PBEsol+D3 predicts that NH4At (Imm2) has a harmonic average of the effective mass of holes over crystal directions of 1.385 mₑ.
DFT-r2SCAN predicts that Cs2AlF5 (P4/mmm, tetragonal) has a harmonic average of the effective mass of holes over crystal directions of 4.171 mₑ.
MS-B86bl predicts that ZnAgAsO4 (Cmcm, orthorhombic) (remark: doubtful) has a harmonic average of the effective mass of holes over crystal directions of 3.058 mₑ.
DFT-PBEsol predicts that BaSr2In3Sn3H3 (R3, rhombohedral) has a harmonic average of the effective mass of holes over crystal directions of 0.088 mₑ, a polycrystalline shear modulus in the Voigt-Reuss-Hill approximation of 27.27 GPa, a VRH-averaged elastic modulus E of 66.28 GPa, a largest normal-mode wavenumber at the simulation cell's Brillouin-zone center of 1082 cm-1, an E_mix (ref. BaInSnH and SrInSnH, both P3m1) of -0.067 meV per atom and a Poisson's ratio (Voigt–Reuss–Hill average) of 0.215.
DFT-PBEsol predicts that Cd5ZnS2Te4 (Cm, monoclinic) ((001) plane strained biaxially by +1.5%) has a harmonic average of the effective mass of holes over crystal directions of 0.169 mₑ, a strain energy of 3.003 meV per atom and a half-trace of the in-plane stress tensor (compression negative) of 1.190 GPa.
DFT-PBEsol predicts that Mg2HgZnSe4 (R3m, rhombohedral) has a harmonic average of the effective mass of holes over crystal directions of 0.213 mₑ, a polycrystalline shear modulus in the Voigt-Reuss-Hill approximation of 16.47 GPa, a VRH-averaged elastic modulus E of 44.66 GPa, an elastic stiffness coefficient c11 of 77.56 GPa and an elastic stiffness coefficient c12 of 38.80 GPa.
DFT-PBEsol predicts that CsB3S5 (P1, triclinic) has a harmonic average of the effective mass of holes over crystal directions of 1.813 mₑ.
DFT (LDA) predicts that CdZn4SeTe4 (Imm2, orthorhombic) has a harmonic average of the effective mass of holes over crystal directions of 0.189 mₑ, a polycrystalline shear modulus in the Voigt-Reuss-Hill approximation of 24.27 GPa, a VRH-averaged elastic modulus E of 63.56 GPa, a Poisson's ratio (Voigt–Reuss–Hill average) of 0.309 and a polycrystalline longitudinal elastic wave velocity v_l of 3.875 km s⁻¹.
vdW-DF-cx predicts that MgSc2HfO6 (P-6m2, hexagonal) has a harmonic average of the effective mass of holes over crystal directions of 1.117 mₑ.
HSE06+D3(BJ) predicts that CH8N4O4S (P-1, triclinic) (P = 2 GPa) (remark: doubtful) has a harmonic average of the effective mass of holes over crystal directions of 4.686 mₑ.
DFT-PBEsol gives LaBiGa2O6 (Imm2, orthorhombic) (remark: doubtful: two programs disagree under PBEsol) a harmonic average of the effective mass of holes over crystal directions of 2.543 mₑ.
r²SCAN+D3(BJ) gives BaAgLiSe2 (Cmme, orthorhombic) (remark: doubtful) a harmonic average of the effective mass of holes over crystal directions of 0.731 mₑ.